When matlockite-type BiOBr is calculated with HSE06, the calculated smallest direct gap is 3.30 eV. As measured, it has a smallest direct gap of 3.0 eV (293 K, optical absorption). We ran r2SCAN+rVV10 on CsEuI2Cl (space group P4/mbm) and found that its valence-band separation Ev1 − Ev2 within the VBM spin channel is 0.02 eV. We ran r2SCAN+rVV10 on Ba2CuAgSb2 (space group P-6m2) and found that its E_f is -0.86 eV/atom. We ran HSE06 on Cd2B2O5 (space group P-1) (temperature: 300) and found that its HSE06 κph(300 K) along the crystallographic c axis from the Peierls–Boltzmann equation is 2.25 W/mK.